Calculated properties

Zn3(AsO4)2 in P21/c, Li on Zn's site, site 4e at 0.02 0.14 0.61 / DD-RSH-CAM (remark: further charges may be stable) / transition level above valence band (0/-1) 1.27 eV / transition level below conduction band (0/-1) 5.46 eV
Tl2B2Se7 in C2/c / G0W0@r2SCAN, before the exciton / computed band gap by G0W0, before the exciton 2.45 eV
Sr-La-Ni compound SrLa3Ni in Pm-3m / r2SCAN / magnetisation 0.036 T / spin polarisation at Fermi level 14 %
I4/mmm TiGa3(112) on C2/c YNbO4(010) / r2SCAN+rVV10 / shortest distance across 2.03 Å / interface dipole 0.43 eV
PmPo in Fm-3m / r2SCAN+rVV10 / elastic constant (C11) 153 GPa / elastic constant (C12) 11.7 GPa / elastic constant (C44) 3.5 GPa
AlB2-type TaB2 in P6/mmm, Br substituting for B, 1 in 16 / r2SCAN / mean distance from the doped site to its 3 nearest neighbours 2.519 Å / change in volume per atom 12.34 %
CsNa2BiBr6 (cesium sodium bismuth bromide) in R3 / r2SCAN+rVV10 / mean Bader charge (Cs) 0.86 e / mean Bader charge (Na) 0.87 e / mean Bader charge (Bi) 1.53 e / mean Bader charge (Br) -0.69 e
MgSiO3 in R32 / HSEsol / computed band gap 7.12 eV; vs experimental value: MgSiO3 (enstatite, Pbca): band gap 8.8 eV (300 K, normal-incidence specular reflectance)
Cu3NbTeSe3 in R3m / r2SCAN / strongest infrared line 313 cm-1 / strongest infrared line's intensity 139 km/mol / total infrared intensity 214 km/mol / highest polar longitudinal frequency 317 cm-1
Zn4V2O9 (zinc vanadium oxide) in P21, hole transport / HSE06 / highest power factor over relaxation time (300 K) 10 ×10¹⁰ W/(m K² s) / highest power factor over relaxation time (600 K) 16 ×10¹⁰ W/(m K² s) / highest power factor over relaxation time (900 K) 16 ×10¹⁰ W/(m K² s)
CaRhGe3 (calcium rhodium germanide) in Cmmm / r2SCAN / reflectance (450 nm) 43 % / reflectance (550 nm) 39 % / reflectance (633 nm) 43 % / reflectance (650 nm) 45 %
Cr2Mo2Te5 in P-1 / r2SCAN+rVV10 / volume 24.4 Å³/atom